DFT results

Within PET-MAD-S 1.6 (machine-learned potential), Pb₂MoWO₈ (I4̄) is found to have a volume of the conventional unit cell of 358.6 Å³, a number of formula units Z of 2 and a volume per atom of 14.94 Å³.

In₄P₃Sb (Amm2) was studied in GFN1-xTB (tight binding), where its cell volume V equals 451.5 Å³ and its number of formula units Z equals 2.

Within MACE-MPA-0 (machine-learned potential), LaNi₂Al₅ (Immm) is found to have a unit cell volume of 275.3 Å³ and a number of formula units Z of 2.

Within DFT-r2SCAN, LaCo₃SiB (P6/mmm) is found to have a unit-cell volume (12 atoms) of 152.3 Å³.

MgCu2O3 (Pmmn) was studied in DFT-r2SCAN, where its volume of the conventional unit cell equals 118.8 Å³, its number of formula units Z equals 2 and its volume per atom equals 9.903 Å³.

Sc4NiCu3 (P4/mmm) was studied in DFT-HSE06, where its volume of the conventional unit cell equals 135.8 Å³ and its number of formula units Z equals 1.

TaCu₄Al₃ (P4/mmm) was studied in DFT-PBEsol, where its cell volume (Z = 1) equals 105.7 Å³.

Within DFT-HSE06, BeGeSb₂ (I4̄2d) is found to have a conventional cell volume (16 atoms) of 402.7 Å³ and a volume per atom of 25.17 Å³.

MoWO₅ (Amm2) was studied in DFT-PBEsol, where its unit-cell volume equals 183.4 Å³ and its number of formula units Z equals 2.

Ti₃V₃C₅N (P4/mmm) was studied in DFT-r2SCAN, where its unit cell volume equals 113.0 Å³ and its number of formula units Z equals 1.

Within DFT-PBEsol, Ba₄CoAu (C2/m) is found to have a volume of the unit cell of 499.6 Å³ and a number of atoms in the cell of 12.

Within MS-PBEl, AlB2N2P (Imm2) is found to have a volume of the unit cell of 108.7 Å³ and a number of atoms in the cell of 12.

Fe3Cu (P63/mmc) was studied in PET-OMat-S (machine-learned potential), where its volume of the conventional unit cell equals 83.08 Å³ and its number of atoms in the cell equals 8.

Zn₄In₂AsPN₈ (Pm) was studied in DFT-r2SCAN, where its unit cell volume (16 atoms) equals 191.1 Å³.

Zr₂PtPdAl₂ (Amm2) was studied in DFT-PBEsol, where its unit cell volume equals 201.5 Å³ and its number of atoms in the cell equals 12.

2H-NbSe₂ was studied in optB86b-vdW, where its volume of the conventional unit cell (6 atoms) equals 129.1 Å³.

Within DFT-r2SCAN, LaAgTi₂O₆ (R32) is found to have a unit cell volume (hexagonal axes) of 349.8 Å³ and a number of atoms in the cell of 30.

Within PET-OMat-S (machine-learned potential), Pb3SnTi2O9 (Cmmm) is found to have a unit cell volume of 391.9 Å³ and a number of formula units Z of 2.

Ag₄TiGeS₆ (P1) was studied in r2SCAN+SOC, where its cell volume (Z = 1) equals 268.5 Å³ and its volume per atom equals 22.37 Å³.

Within r2SCAN+rVV10, MgCd₃F₆ (R32) is found to have a unit cell volume (hexagonal axes) of 466.5 Å³ and a number of formula units Z of 3.

ordered Hg₀.₅Mg₀.₅Se (P6₃mc) was studied in PET-OMat-S (machine-learned potential), where its unit cell volume equals 230.6 Å³ and its number of atoms in the cell equals 8.

Within DFT (LDA), LaWN₃ (P2₁/m) is found to have a volume of the conventional unit cell (10 atoms) of 159.3 Å³.

AuSO4 (I-4) was studied in r2SCAN+D4, where its unit-cell volume equals 156.6 Å³ and its number of atoms in the cell equals 12.

InAsO4 (I-4) was studied in DFT-HSE06, where its cell volume (Z = 2) equals 238.2 Å³.